First-principles data

KGaI2Br2 [Cc]; r2SCAN+rVV10; net moment: 0.00 μB/atom
Ta2NSe2 [P-3m1]; r2SCAN+rVV10; net moment: 0.00 μB/atom
CuFe4S4 [Pmm2]; r2SCAN+rVV10; net moment: 0.00 μB/atom
Cu3TaTe4 [P-43m]; r2SCAN+D3; net moment: 0.00 μB/atom
SrLa2Si2O8 [R-3m]; r2SCAN; net moment: 0.00 μB/atom
Na2GeO3 [C2/m]; r2SCAN; net moment: 0.00 μB/atom
V2B3 [Cmcm]; r2SCAN; net moment: 0.00 μB/atom
Tl2HgGeO4 [I-42m]; r2SCAN+rVV10; net moment: 0.00 μB/atom
CuAuI4 [C2/c]; r2SCAN+rVV10; net moment: 0.00 μB/atom
RhIr6Pt [Fm-3m]; r2SCAN; net moment: 0.00 μB/atom
Sr3NiNb2O9 [P-3m1]; r2SCAN+U; net moment: 0.00 μB/atom
GdPtZn [Pnma]; PBE; net moment: 0.00 μB/atom
KSi2BS6 [C2]; r2SCAN; net moment: 0.00 μB/atom
Ba2TiO4 [Fmm2]; r2SCAN; net moment: 0.00 μB/atom
α-Na2PtO3 [C2/c]; r2SCAN; net moment: 0.00 μB/atom
LiThPt [P-62m]; r2SCAN; net moment: 0.00 μB/atom
Cr3AsN [I4/mcm]; PBE; net moment: 0.12 μB/atom
ScIrAs [Pnma]; PBE; net moment: 0.00 μB/atom
Nb2Co8Ni13B6 [Fm-3m]; PBEsol; net moment: 0.18 μB/atom
Mg2In3N2 [I4/mmm]; r2SCAN+rVV10; net moment: 0.00 μB/atom
MnZnGe [P4/nmm]; r2SCAN (remark: the magnetic order is undecided); net moment: 1.09 μB/atom
Ta3BeN [Cmcm]; r2SCAN; net moment: 0.00 μB/atom
Rb2SrP4O12 [I-4]; HSE06; net moment: 0.00 μB/atom
PdSb2F12 [R-3]; r2SCAN+rVV10 (remark: the magnetic order is undecided); net moment: 0.00 μB/atom
MgPdPtCu [P4/nmm]; r2SCAN; net moment: 0.00 μB/atom
NiFe3F8 [P-3m1]; r2SCAN+U; net moment: 0.83 μB/atom
SrGeOsO6 [P312]; r2SCAN; net moment: 0.00 μB/atom
ScW4B5 [Cmcm]; r2SCAN; net moment: 0.00 μB/atom
LiAlSi2N4 [Pc]; PBE; net moment: 0.00 μB/atom
Ti2Mo3S10 [Cm]; r2SCAN (remark: the magnetic order is undecided); net moment: 0.08 μB/atom
Ba5Bi2O9(O2) [Amm2]; r2SCAN; net moment: 0.00 μB/atom
NaSbSe2 [P-1]; r2SCAN; net moment: 0.00 μB/atom